Formula  Space group  Case  Method  Result
CdZnGe2As4  I-4, no. 82  -  PET-OMAD-S (machine-learned potential)  energy of formation -0.08 eV/atom
FeGa2Se4  P-42m, no. 111  at 600 K  r2SCAN meta-GGA  median free path (heat carriers) 47 nm; median speed (heat carriers) 2.1 km/s; median lifetime (heat carriers) 22 ps